ZnMo3S4 (space group P1)
functional: DFT-HSE06
calculated smallest direct gap: 1.88 eV

K2NpS4 (space group I4/mmm)
functional: r2SCAN+rVV10
occupied S 3p band center relative to the valence band maximum: -1.95 eV

Cs2OsOCl5 (space group I4mm)
functional: r2SCAN+rVV10 shifted to the HSE06 gap
calculated absorption onset relative to the band gap: 1.03 eV
threshold energy for direct absorption of 10 per micrometer: 3.00 eV
direct contribution to the absorption coefficient at 589 nm: 0.55 per μm
η_max of an ideal 0.5 μm thick solar cell (direct transitions only): 5.3 %

CoNiSi4 (space group P4/mmm)
functional: DFT-r2SCAN
mean Bader charge on cobalt atoms: -1.11 e
mean Bader charge on nickel atoms: -1.11 e
mean Bader charge on silicon atoms: 0.56 e

Mg5Te4S (space group I-4m2)
functional: r2SCAN+rVV10 shifted to the HSE06 gap
long-wavelength index of refraction: 2.24
electronic dielectric constant: 5.00
589 nm refractive index: 2.36
long-wavelength birefringence: 0.023
birefringence Δn at 589 nm: 0.032
Abbe coefficient: 13

cubic SnTe(110) on tetragonal Ga2AsP(112) [zincblende (110)]
functional: r2SCAN+rVV10
separation work: 0.51 J m⁻²
shortest interatomic distance across the interface: 2.58 Å
interface dipole (ID): -0.38 eV

Pb2VO2F5 (space group P-1)
functional: DFT-r2SCAN
lead phonon band centre: 74 1/cm
vanadium phonon band centre: 379 1/cm
oxygen phonon band centre: 416 1/cm
fluorine phonon band centre: 256 1/cm

Li2O2 (space group Immm)
functional: DFT-r2SCAN
ρ: 2.26 g/cc
measured: Li2O2 (hexagonal, P63/mmc): density = 2.31 g/cm³ (298 K)